Simulation summary

r²SCAN run on RbAg3S2 in P-3m1 finished: unit-cell volume (Z = 1) = 173.8 Å³